DFT results

Compound  Space group  System  Method  Remark  Result
Ga<sub>35.6</sub>Al<sub>4.4</sub>O<sub>60</sub> glass  -  -  r²SCAN+rVV10  a learned potential made the glass  dens. 5.018 g/cc; Young modulus 116.807 GPa; avg. CN of cations 4.558; average distance between bonded atoms 1.883 angstrom; formation energy -2.133 eV per atom
ordered Hg<sub>0.25</sub>Zn<sub>0.75</sub>S<sub>0.5</sub>Se<sub>0.5</sub>  P3m1, trigonal  neutral mercury monovacancy (next to 4 Se), calculated in a cell of 48 atoms  PBEsol  -  calculated largest E<sub>g</sub> near the Fermi energy 0.258 eV; calculated electronic gap between occupied and empty levels 0.000 eV